DFT results

1. Cs$_2$KF$_4$ (space group I4/mmm): r²SCAN magnetic moment per formula unit 1.00 μB
2. Zr$_5$ZnSb$_3$ (space group P6$_3$/mcm): r²SCAN magnetic moment 0.00 μB/formula unit
3. Li$_2$Tl$_2$IrO$_6$ (space group C2/m): r²SCAN net magnetic moment 1.00 μB per formula unit
4. Cs$_2$SrSnI$_6$ (space group P2$_1$/m): r²SCAN total spin moment 0.00 μB/formula unit
5. CaIrO$_3$F (space group Pn$\bar{3}$): r²SCAN magnetic moment 0.00 μB per formula unit
6. FeCo$_2$Pt$_2$ (space group I4/mmm): PBEsol (remark: another spin order may be lower) net moment 7.02 μB/formula unit
7. Ba$_2$MgCd$_6$ (space group P$\bar{3}$m1): r²SCAN magnetic moment per formula unit 0.00 μB
8. ZnMnTe$_2$ (space group Pmmm): LAK magnetic moment 0.00 μB per formula unit
9. HfZrC$_2$ (space group P4/mmm): r²SCAN magnetic moment 0.00 μB per formula unit
10. La$_{11}$InGa$_{20}$O$_{48}$ (space group F222): HSE06 total spin moment per formula unit 0.00 μB
11. Cs$_4$TiO$_4$ (space group P4$_2$/nmc): r²SCAN total magnetic moment per formula unit 0.00 μB
12. BiAsCr$_2$O$_6$ (space group R3): rVV10+U (remark: other calculations of this phase find no net moment) net magnetic moment 6.0 μB per formula unit
13. HfNb$_3$BeB$_3$ (space group Pmm2): r²SCAN total magnetization per formula unit 0.00 Bohr magnetons
14. CuSbSe (space group Pnma): r²SCAN net moment per formula unit 0.00 μB
15. CoPtCu (space group P4/nmm): r²SCAN-L total spin moment 2.05 μB per formula unit
16. BiRuF6 (space group R-3): r²SCAN total spin moment 0.00 μB per formula unit
17. NaSr$_3$SiS$_3$ (space group I$\bar{4}$3m): r²SCAN magnetic moment per formula unit 0.00 μB
18. FeMnB2 (space group Amm2): PBE magnetic moment 3.21 μB per formula unit
19. MoCo$_5$PtAl (space group Amm2): LDA (remark: another spin order may be lower) net magnetic moment 2.45 μB per formula unit
20. BaPbScTiO$_6$ (space group F$\bar{4}$3m): PBEsol+U net magnetic moment 0.00 μB per formula unit
21. TiFe2Pt9 (space group P4/mmm): r²SCAN magnetic moment per formula unit 0.00 μB
22. CoCu$_2$AgAu$_7$O$_2$ (space group P3m1): r²SCAN+rVV10 magnetic moment 0.00 μB per formula unit
23. MgMnBO$_4$ (space group Ccc2): PBE+U total magnetic moment per formula unit 0.00 μB
24. LaAu2Al2 (space group I4/mmm): r²SCAN net magnetic moment 0.00 μB per formula unit
25. Ni$_2$Pt$_2$Cd (space group I4/mmm): r²SCAN magnetic moment 0.00 μB per formula unit
26. Hf$_2$TaCo$_2$ (space group Immm): r²SCAN net magnetic moment 0.00 μB per formula unit
27. Ni$_2$·H$_2$O (space group Cmm2): r²SCAN+rVV10 (remark: the magnetic order is undecided) total spin moment per formula unit 1.47 μB
28. ZrFe$_2$Ir$_5$ (space group I4/mmm): r²SCAN net moment 0.00 μB/formula unit
29. Mn$_2$IrCo$_2$PdGa$_2$ (space group Fmm2): BEEF-vdW (remark: another spin order may be lower) magnetic moment per formula unit 9.34 μB
30. Rb$_2$ZrF$_6$ (space group P$\bar{3}$m1): r²SCAN magnetic moment 0.00 μB/formula unit
31. Rb2Li2Cu2SeS2 (space group I-4m2): rev-vdW-DF2 magnetic moment 0.00 μB/formula unit
32. Pr$_3$Sn (space group Pm$\bar{3}$m): r²SCAN (remark: 4f moments left out) total magnetization per formula unit 0.00 Bohr magnetons